Simulation summary

Formula & Symmetry & System & Method & CBM depth below vacuum [eV] \\
\hline
hexagonal Cd3S2Te & #186 & (10-10) surface, film thickness 11.1 Å & HISS & 3.99 \\
Ag3P11 & Cm & (20-1) surface, ending in 2 P over Ag, from the bulk band edges & DFT-HSE06 & 3.53 \\
WSeS & P-3m1 & (0001) surface, ending in Se over W, Se and S, from the bulk band edges & DFT-HSE06 & 4.14 \\
orthorhombic LiSiB6 & #64 & (010) surface, Li termination above Si, from the bulk band edges & DFT-r2SCAN & 3.99 \\
hexagonal Ba5As3 & #193 & (10-11) surface, Ba termination above As, from the bulk band edges & r2SCAN+rVV10 & 2.44 \\
Ba2TaO5 & Pnma & (001) surface, ending in Ba over O, from the bulk band edges & DFT-HSE06 & 2.82 \\
triclinic Yb2(C2O4)(HPO3)2·4H2O & #2 & (100) surface, OH (out of OH2) termination above H (out of OH2) and O, from the bulk band edges & DFT-HSE06 & 3.88 \\
monoclinic Ba2CaIn2P4 & #12 & (010) surface, Ba2CaIn2P4 termination above Ba2CaIn2P4, from the bulk band edges & r2SCAN+rVV10 & 2.92 \\
cubic aluminum monophosphide & - & (110) surface, AlP termination above AlP, from the bulk band edges & DFT-r2SCAN & 4.01 \\
LN-type zinc tin trioxide & - & (0001) surface, half a layer of Sn termination above 3 O, from the bulk band edges & DFT-HSE06 & 5.36 \\
Tl5Cl3Br2 & C2/m & (010) surface, 8.8 Å film & DFT (LDA) & 2.81 \\
AgCuIn2Te4 & I-42m & (100) surface, 12.6 Å film & DFT-PBEsol & 4.80 \\